Simulation summary

crystal	space group	method	result
IrNb3(PO4)6	R3, no. 146	r2SCAN meta-GGA	largest Pockels coefficient 10.4 pm/V; largest n3r 76.3 pm/V; largest n3r over the permittivity along the field 6.98 pm/V
Ba2MgAsP	Cmc21, no. 36	r2SCAN and r2SCAN+rVV10	largest Pockels coefficient 4.49 pm/V; largest n3r 103 pm/V; largest n3r over the permittivity along the field 6.67 pm/V
ordered BeTe0.5S0.5	I-42d, no. 122	r2SCAN meta-GGA	largest Pockels coefficient 0.45 pm/V; largest n3r 6.96 pm/V
ZnBeS2	I-42d, no. 122	r2SCAN meta-GGA	largest Pockels coefficient 0.97 pm/V; largest n3r 11.7 pm/V; largest n3r over the permittivity along the field 1.46 pm/V